Computed values

Fr$_{2}$KTaTe$_{4}$ [#121] was studied in r2SCAN+rVV10 shifted to the HSE06 gap, where its n$_{o}$(589 nm) equals 2.78 and its real part of the refractive index for E ∥ c at 589 nm equals 2.61. Within r2SCAN shifted to the HSE06 gap, LiTaN$_{2}$ [#15] is found to have a refractive index for 589 nm light polarised at an angle of 55° to the a-axis of 3.06, a refractive index along the b axis at 589 nm of 3.36 and a n(589 nm) at 23° from c of 3.40. NaRhGeO$_{4}$ [#74] was studied in r2SCAN shifted to the HSE06 gap, where its refractive index along the a axis at 589 nm equals 2.04, its refractive index along the b axis at 589 nm equals 2.26 and its real part of the refractive index for E ∥ c at 589 nm equals 2.11. Ni$_{4}$AmO$_{8}$ [#12] was studied in r2SCAN+U shifted to the HSE06 gap, where its n(589 nm) at 57° from c equals 2.65, its refractive index for 589 nm light polarised at an angle of 26° to the a-axis equals 3.30 and its refractive index along the b axis at 589 nm equals 3.28. CuMnO3 [P-1] was studied in r2SCAN+U shifted to the HSE06 gap, where its n(589 nm) at 41° from c equals 2.67, its refractive index n at 37° from [010] (λ = 589 nm) equals 2.90 and its refractive index for 589 nm light polarised at an angle of 38° to the a-axis equals 2.96. Within r2SCAN+rVV10 shifted to the HSE06 gap, Rb$_{3}$Ho$_{2}$SbTe$_{6}$ [#12] is found to have a n(589 nm, E ⊥ ab) of 2.88, a refractive index along the b axis at 589 nm of 3.43 and a refractive index along the a axis at 589 nm of 3.43. BaAg2ZrS4 [I222] was studied in r2SCAN+rVV10 shifted to the HSE06 gap, where its refractive index along the a axis at 589 nm equals 2.77, its refractive index along the b axis at 589 nm equals 2.92 and its real part of the refractive index for E ∥ c at 589 nm equals 2.83. Rb2TiBr4F2 [I4/mmm] was studied in r2SCAN+rVV10 shifted to the HSE06 gap, where its n$_{o}$(589 nm) equals 2.02 and its real part of the refractive index for E ∥ c at 589 nm equals 1.72.